DFT results

- monoclinic LiSi2As3 (Cc): r2SCAN+rVV10 net magnetic moment 0.00 μB/formula unit
- La2MnVO6 (P21/c): r2SCAN magnetic moment per formula unit 6.0 μB
- Sc3GaO6 (R-3): HSE06 magnetic moment 0.00 μB per formula unit
- Li2YScC2 (R3m): HSEsol total magnetic moment 0.00 μB/formula unit
- cubic TaFeF6 (Fm-3m): TM (remark: another spin order may be lower) magnetic moment per formula unit 3.00 μB
- tetragonal CoKF3 (I4/mcm): r2SCAN total spin moment per formula unit 0.00 μB
- RbB2F7 (C2): r2SCAN+rVV10 net moment 0.00 μB/formula unit
- hexagonal Ni12Yb2P7 (P-6): r2SCANh total spin moment 2.09 μB per formula unit
- trigonal CoAs2O6 (P-31m): HSE06 (remark: not the ground state) net moment 3.00 μB/formula unit
- hexagonal MgLi5SiP (P-6m2): r2SCAN magnetic moment 0.00 μB per formula unit
- Ba4ZrN4 (P-1): r2SCAN total magnetic moment 0.00 μB/formula unit
- hexagonal Hg5Ba3 (P63/mcm): r2SCAN total moment μ_tot 0.00 μB per formula unit
- cubic OsCrTa2 (Fm-3m): r2SCAN magnetic moment per formula unit 0.00 μB
- orthorhombic Ga2Ca (Imma): r2SCAN total magnetic moment 0.00 μB/formula unit
- cubic AlZnPt (F-43m): r2SCAN magnetic moment 0.00 μB/formula unit
- tetragonal CdTl2SiSe4 (I-42m): HSEsol magnetic moment per formula unit 0.00 μB